DFT results

formula; symmetry; functional; number of electrons in occupied 5p states per Cs atom; centre of gravity of the occupied Cs 5p states with respect to the Fermi energy [eV]; number of electrons in occupied 4d states per Rh atom; centre of gravity of the occupied Rh 4d states with respect to the Fermi energy [eV]; number of electrons in occupied 5d states per Ir atom; centre of gravity of the occupied Ir 5d states with respect to the Fermi energy [eV]
cesium rhodium iridium antimonide (CsRhIrSb2); I-4m2; r2SCAN+rVV10; 5.9; -10.09; 8.4; -2.98; 8.2; -3.21